Simulation summary

Crystal; Space group; Case; Functional; Remark; Result
CaTiCu2Ge; I-4m2, No. 119; -; optB88-vdW; -; electronic DOS in a window of about ±0.2 eV centered on the Fermi energy 0.525 states/eV per atom
BaMg2In2; I4/mmm, No. 139; on the lattice of BaMg2Au2; HSE; -; electronic DOS in a window of about ±0.2 eV centered on the Fermi energy 0.530 states/eV per atom
Y3NiIn5; -; (10-10)-oriented film, about 13 Å thick (on the ordered crystal's own axes); DFT-LDA; -; electronic DOS in a window of about ±0.2 eV centered on the Fermi energy 0.555 states/eV per atom
Sn2CdBi2; I4/mmm, No. 139; -; r²SCAN; -; electronic DOS in a window of about ±0.2 eV centered on the Fermi energy 0.506 states/eV per atom
silver(II) sulphate (AgSO4); I-4, No. 82; -; GGA-PBEsol; -; electronic DOS in a window of about ±0.2 eV centered on the Fermi energy 0.618 states/eV per atom
Cr2TaHfC4; P2/m, No. 10; -; vdW-DF2; not the ground state; "electronic DOS in a window of about ±0.2 eV centered on the Fermi energy 0.559 states/eV per atom; spin polarisation in the vicinity of the Fermi level 45.05 %; highest spin moment of any atom 1.976 μ_B"
BaCa2Sn; Cmcm, No. 63; -0.8% biaxial strain in the (001) plane; r²SCAN; -; "electronic DOS in a window of about ±0.2 eV centered on the Fermi energy 0.372 states/eV per atom; energy relative to the unstrained structure 0.617 meV/atom; mean in-plane stress σ∥ (positive = tensile) -0.302 GPa"
Mg5Cd3; Cmmm; -; r²SCAN; -; electronic DOS in a window of about ±0.2 eV centered on the Fermi energy 0.336 states/eV per atom